Computed values

Q: What does DFT (r2SCAN) give for lithium hexafluorotantalate in R-3?
A: The 15 component of the elastic stiffness tensor in Voigt notation is 0.2 GPa.

Task: estimate the r2SCAN + spin-orbit coupling result for CB electrons in ZnCdSi2As4 in I-4.
Answer: S (600 K, doping 1e+18 cm⁻³) -410 μV/K, S (600 K, doping 1e+19 cm⁻³) -252 μV/K, S (600 K, doping 1e+20 cm⁻³) -160 μV/K and S (600 K, doping 1e+21 cm⁻³) -87 μV/K

Task: estimate the DFT (LDA) result for AuTa in Cmcm (constrained to the TaPt lattice).
Answer: mean density of states in a window of roughly ±0.2 eV centred on E_F 0.809 states/eV per atom and ⟨v_F⟩ 3.954 10⁵ m/s

Task: estimate the r2SCAN+D4 result for C16H15 in P-1 (remark: doubtful: the cell isn't fully relaxed).
Answer: m_e* 1.93 m_e

Task: estimate the r2SCAN + spin-orbit coupling result for Rb5TlI6 in C2/m.
Answer: r2SCAN-calculated gap including spin-orbit effects 3.83 eV

Q: What does r2SCAN+rVV10 give for AlPd5I2 in I4/mmm?
A: The density of states at the Fermi level is 0.33 per eV per atom.

Q: What does r2SCAN with HSE06 band edges give for the crystalline Mo3TaN4–ZrO2 interface, interfacial oxygen 7 nm⁻² (remark: a learned potential made the glass; doubtful)?
A: The φ_Bp is 2.905 eV.

Q: What does DFT (r2SCAN) give for CdSrSi in P63/mmc?
A: The absorption cross section per unit volume of a small sphere in water from 400 to 700 nm is 18 μm²/μm³ and the absorption cross section per unit volume of a small sphere in water from 700 to 1350 nm is 2.2 μm²/μm³.

Task: estimate the r2SCAN+rVV10 result for Hg3Tl2S4 in C2/c (at a temperature of 300 K).
Answer: median mean free path (MFP) of heat-conducting phonons 16 nm, thermal-conductivity-weighted median phonon group velocity 1.1 km/s and τ_median of heat-conducting phonons 11 ps

Task: estimate the PBEsol+DMFT at 600 K with a fixed double counting, paramagnetic result for AuTi6Sb in Pm-3.
Answer: DMFT gap in the paramagnetic phase 0.0 eV, ratio of the DMFT effective mass to the band mass 1.21, Sommerfeld constant per formula unit calculated within DMFT 16.8 mJ/(mol K²), equal-time local moment from DMFT 1.679 Bohr magnetons and local magnetic moment at long times in dynamical mean-field theory 0.16 Bohr magnetons

Task: estimate the r2SCAN with HSE06 band edges result for Y vacancy in Y4Zr3O12 in P-1 (site 2i at 0.3 0.13 0.61) (remark: further charges may be stable).
Answer: E_ZPL (electron capture, initial charge -2) 4.11 eV, reorganization energy for electron capture by the q = -2 defect 1.39 eV, average phonon energy for electron capture in charge state -2 49 meV, lower-bound Huang-Rhys factor for capture of an electron by the defect with charge -2 28.1, classical electron capture barrier for charge state -2 1.34 eV and emission peak energy for radiative electron capture in charge state -2 2.73 eV

Task: estimate the r2SCAN + spin-orbit coupling result for CB electrons in zinc oxide in P63mc.
Answer: S (900 K, doping 1e+18 cm⁻³) -431 μV/K, S (900 K, doping 1e+19 cm⁻³) -241 μV/K and S (900 K, doping 1e+20 cm⁻³) -92 μV/K

Task: estimate the GAM result for Pd substituting for Cu (site 1 of 2) in Cu6InGa in P-6m2 (1 in 36).
Answer: mean density of states in a window of roughly ±0.4 eV centred on E_F 0.290 states/eV per atom

Task: estimate the HSE06 + spin-orbit coupling result for CB electrons in SrBa3O4 in Pm-3m.
Answer: S (300 K, doping 1e+18 cm⁻³) -517 μV/K, S (300 K, doping 1e+19 cm⁻³) -320 μV/K, S (300 K, doping 1e+20 cm⁻³) -140 μV/K and S (300 K, doping 1e+21 cm⁻³) -36 μV/K

Q: What does DFT (r2SCAN) give for NiHf2N in Cmcm?
A: The unscreened plasma energy of the conduction electrons is 4.66 eV, the smallest principal value of unscreened ħω_p is 2.18 eV, the lowest plasmon frequency is 17.47 eV, the localised surface plasmon Q factor (−ε_1/ε_2) for 633 nm light is 0.03, the solar absorptivity of the opaque material is 41 % and the luminous transmittance of a 10 nm thick film is 28 %.

Task: estimate the DFT (r2SCAN) result for Pb2RuBaO6 in R-3 (constrained to the CaRuPb2O6 lattice).
Answer: mean density of states in a window of roughly ±0.2 eV centred on E_F 0.222 states/eV per atom, spin polarization around the Fermi energy 78.03 % and highest spin moment of any atom 1.274 Bohr magnetons